Calculations on InBi [F-43m, no. 216] with DFT (PBE) yield a conventional cell volume (8 atoms) of 320.7 Å³.

With r²SCAN+rVV10, we obtain for Ta2Se9 [P-1] a conventional cell volume (Z = 2) of 568.3 Å³.

With RPBE+D3+U, we obtain for Mg2CdZnSe4 [P4mm, no. 99] a conventional cell volume (8 atoms) of 167.7 Å³ and a volume per atom of 20.96 Å³.

With DFT (r2SCAN), we obtain for In3Al3N4As2 [P3m1] a conventional cell volume of 199.4 Å³ and a number of atoms in the cell of 12.

Calculations on YPd2Cd [Fm-3m] with DFT (PBEsol) yield a conventional cell volume of 296.5 Å³ and a number of atoms in the cell of 16.

Calculations on BaCaIn2N2 [Imma, no. 74] with PET-OMAD-S (machine-learned potential) yield a conventional cell volume of 500.3 Å³, a number of formula units Z of 4 and a volume per atom of 20.84 Å³.

Calculations on LaPdGeP [P4/nmm, no. 129] with DFT (r2SCAN) yield a conventional cell volume of 171.9 Å³ and a number of formula units Z of 2.

With r²SCAN+rVV10, we obtain for RbNi2P2 [C2/c, no. 15] a conventional cell volume of 389.4 Å³ and a number of formula units Z of 4.

Calculations on Y2Au3ZnAl4 [P-4m2] with DFT (r2SCAN) yield a conventional cell volume (10 atoms) of 191.8 Å³.

Calculations on Pd4Cd3 [R-3, no. 148] with hybrid DFT (HSE06) yield a conventional cell volume (hexagonal axes, Z = 6) of 706.7 Å³.

Calculations on Ti2FeNi [Fm-3m] with DFT (PBE) yield a conventional cell volume of 212.3 Å³ and a number of atoms in the cell of 16.

Calculations on Li2HgSnS2Te2 [Fmm2, no. 42] with DFT (PBEsol) (remark: doubtful: it relaxed to a cell whose proportions differ from the given one's by over 8%) yield a conventional cell volume of 855.0 Å³ and a number of formula units Z of 4.

Calculations on NbMoSb [I4/mmm] with DFT (r2SCAN) yield a conventional cell volume of 238.1 Å³ and a number of atoms in the cell of 12.

With DFT (PBEsol), we obtain for Sc4MgZnS8 [F-43m, no. 216] a conventional cell volume of 1155 Å³, a number of atoms in the cell of 56 and a volume per atom of 20.63 Å³.

With PET-MAD-S 1.6 (machine-learned potential), we obtain for Ta6SiC2 [P-6, no. 174] a conventional cell volume of 127.0 Å³ and a number of atoms in the cell of 9.

Calculations on Cd3ZnTe4 [Amm2, no. 38] with Stillinger-Weber (force field) yield a conventional cell volume of 520.0 Å³ and a number of formula units Z of 2.

With hybrid DFT (HSE06), we obtain for In5P3S3 [Pmm2, no. 25] a conventional cell volume (Z = 1) of 295.7 Å³ and a volume per atom of 26.88 Å³.

With DFT (PBE), we obtain for CoCrF4 [Cmmm, no. 65] a conventional cell volume of 145.9 Å³, a number of atoms in the cell of 12 and a volume per atom of 12.16 Å³.

Calculations on CdTiN2 [Pna2_1, no. 33] with hybrid DFT (HSE06) yield a conventional cell volume of 222.3 Å³ and a number of formula units Z of 4.

With DFT (PBEsol), we obtain for double perovskite Ba2YBiO6 [Fm-3m] a conventional cell volume (40 atoms) of 628.7 Å³.

With CHGNet 0.3.0 (machine-learned potential), we obtain for NiO [R-3m, no. 166] a conventional cell volume (hexagonal axes) of 56.55 Å³, a number of formula units Z of 3 and a volume per atom of 9.426 Å³.

Calculations on InGa2Sb3 [I-4m2] with DFT (PBEsol) yield a conventional cell volume of 366.2 Å³ and a number of atoms in the cell of 12.

Calculations on CaAuAs [P4/nmm] with DFT (r2SCAN) yield a conventional cell volume (Z = 2) of 131.5 Å³.

With DFT (r2SCAN), we obtain for LaAlSi2 [P-3m1, no. 164] a conventional cell volume (Z = 2) of 173.9 Å³.

With rev-vdW-DF2, we obtain for PbNCSCl [P21/m] a conventional cell volume of 206.8 Å³ and a number of atoms in the cell of 10.

With r²SCAN+rVV10, we obtain for Y2IrGa3 [Pmc2_1, no. 26] a conventional cell volume (Z = 2) of 231.6 Å³ and a volume per atom of 19.30 Å³.

Calculations on Y3Ga [P4/mmm, no. 123] with rMS-RPBEl yield a conventional cell volume (Z = 1) of 115.1 Å³.

With DFT (r2SCAN), we obtain for Zn2SnPbW2O12 [P-3, no. 147] a conventional cell volume of 206.4 Å³ and a number of atoms in the cell of 18.

With r²SCAN+rVV10, we obtain for MgSnN2 [Pna21] a conventional cell volume (Z = 4) of 221.3 Å³.

With DFT (PBEsol), we obtain for Mg3GaN [Pm-3m] a conventional cell volume (Z = 1) of 77.34 Å³.

With DFT (r2SCAN), we obtain for HfZrCTe [R3m, no. 160] a conventional cell volume (hexagonal axes) of 214.4 Å³ and a number of atoms in the cell of 12.

With PET-OMat-S+D3(BJ) (machine-learned potential), we obtain for Ca3MgF8 [Immm, no. 71] a conventional cell volume (24 atoms) of 354.2 Å³.